tetragonal CdMgSSe [I4₁md]; DFT-r2SCAN; unit-cell edge length a 5.467 Å; lattice parameter c 10.96 Å; mass density 5.024 g/cm^3; average nearest-neighbor distance ⟨d_NN⟩ 2.654 Å
trigonal Ca₃Se₂Te [P-3m1]; r2SCAN+rVV10; root-mean-square displacement of calcium along the c axis at 298 K 0.099 Å; root mean square atomic displacement (Ca, ⊥ c, 298 K) 0.098 Å; root-mean-square displacement of tellurium along the c axis at 298 K 0.091 Å; root mean square atomic displacement (Te, ⊥ c, 298 K) 0.093 Å; root-mean-square displacement of selenium along the c axis at 298 K 0.093 Å; root mean square atomic displacement (Se, ⊥ c, 298 K) 0.092 Å
C17H19IN2O [P-1]; r2SCAN+rVV10; volume per atom 9.5 Å^3/atom
tetragonal AlCa₂Ga₄Zn₃ [P-4m2]; DFT-r2SCAN; real part of the dielectric function at 633 nm 2.4; imaginary relative permittivity (2nk) at 633 nm 27
Be2Sn2As3P [C2], (11-1) surface, ending in As over BeSn, from the bulk band edges; DFT-HSE06; E_vac − E_CBM 3.86 eV
cubic Ag₇Al [Fm-3m], Si incorporated on the Al sublattice (Si_Al), site fraction 1/4; DFT (LDA) (remark: doubtful: it includes the strain energy of another functional's geometry); substitution energy 0.93 eV
tetragonal AlAu₄La₂Zn₃ [P-4m2]; DFT-r2SCAN; unscreened intraband plasma energy 4.19 eV; minimum unscreened ħω_p over polarizations 3.21 eV; lowest bulk plasmon energy 11.50 eV; plasmonic FOM (−Re ε/Im ε) at 633 nm 0.68; opaque-surface solar absorptance α_sol 33 %; visible light transmission (VLT) through a 10 nm film 31 %
monoclinic HO₅V₂ [C2/m]; r2SCAN+U; energy above hull (E_hull) 30 meV/atom; mass density 3.24 g/cm^3
Mg8InGa2 [C2/m]; DFT-r2SCAN; mean Bader atomic volume of magnesium 9.3 Å³; mean Bader atomic volume of indium 56.6 Å³; mean Bader atomic volume of gallium 50.7 Å³
orthorhombic CaMg₂Pt [Cmcm]; DFT-r2SCAN; unscreened intraband plasma energy 5.01 eV; minimum unscreened ħω_p over polarizations 4.30 eV; lowest bulk plasmon energy 8.86 eV; plasmonic FOM (−Re ε/Im ε) at 633 nm 1.0; opaque-surface solar absorptance α_sol 31 %; visible light transmission (VLT) through a 10 nm film 39 %
hexagonal GeNiTa [P-6m2]; DFT-HSE06 (remark: doubtful: it includes the strain energy of another functional's geometry); E_form -0.38 eV per atom
monoclinic RhRuSe₄ [P2₁/c]; DFT-r2SCAN; 4d-projected local density of states at the Fermi level per eV per rhodium atom 1.05; 4d-projected local density of states at the Fermi level per eV per ruthenium atom 0.56; 4p-projected local density of states at the Fermi level per eV per selenium atom 0.32